According to r2SCAN, Er2Ni12As7 in P-6 has an interband ε2 (0.5 eV) of 84, an interband ε2 (0.75 eV) of 51, an interband ε2 (1 eV) of 40, an interband ε2 (1.25 eV) of 28, an interband ε2 (1.5 eV) of 21 and an interband ε2 (2 eV) of 16.

According to vdW-DF-C09, KLaNb2O6 in I-42m has a calculated band gap of 0.00 eV.

At the r2SCAN level, LaRhGeSi2 in I4mm shows a bulk modulus of 115 GPa.

According to r²SCAN + SOC, n-type carriers in TaIrSi in Pnma (remark: The undoped crystal's own electrons and holes change the coefficient by 10 μV/K or more up to 10²¹ per cm³ at 300 K, up to 10²¹ at 600 K and up to 10²¹ at 900 K, and the second set's often at heavier doping and lower temperature too. Those values hang on the overlap, and on giving electrons and holes the same relaxation time. HSE06 gives these bands no gap) has a highest power factor over relaxation time (300 K) of 0.046 ×10¹⁰ W/(m K² s), a highest power factor over relaxation time (600 K) of 0.33 ×10¹⁰ W/(m K² s) and a highest power factor over relaxation time (900 K) of 0.91 ×10¹⁰ W/(m K² s).